Compound  Space group  Theory  Minimum optical phonon frequency ω_min at the Γ point (imaginary modes negative) [1/cm]
BaBi2O2SrTe3  No. 8  HSE06  40.76